GeTe (space group R-3m)
functional: r2SCAN+rVV10
net moment: 0.00 μB/atom

Cs2H4TeO6 (space group C2/c)
functional: r2SCAN+rVV10 shifted to the HSE06 gap
refractive index at 589 nm (at 29° from a): 1.64
refractive index at 589 nm (along b): 1.64
refractive index at 589 nm (at 20° from c): 1.65

Pb6Tl6CdCs6 (space group R-3)
functional: r²SCAN
density: 6.92 g/cm³
energy above competing phases: 21 meV/atom
cohesive energy: 2.06 eV/atom

MoGdO4Br (space group P-1)
functional: r²SCAN
density: 5.21 g/cm³
energy above competing phases: -23 meV/atom
cohesive energy: 5.81 eV/atom

EuRbCl3 (space group R3c)
functional: r2SCAN+rVV10
nearest neighbours (Eu–Cl): 2.82 Å
nearest neighbours (Rb–Cl): 3.25 Å

Ga4NP2As (space group P3m1)
functional: PET-MAD-S 1.6 (machine-learned potential)
volume: 18.5 Å³/atom

Al2MgSiN4 (space group I-42m), CB electrons
functional: HSE06 with spin–orbit coupling
Seebeck coefficient at 600 K (doping 1e+18 per cm³): -462 μV/K
Seebeck coefficient at 600 K (doping 1e+19 per cm³): -267 μV/K
Seebeck coefficient at 600 K (doping 1e+20 per cm³): -102 μV/K

CuCo4Nb (space group F-43m)
functional: WC
density of states within about 0.4 eV of the Fermi level: 1.270 states/eV per atom
spin polarisation near the Fermi level: -44.71 %
largest spin moment on one atom: 0.732 μB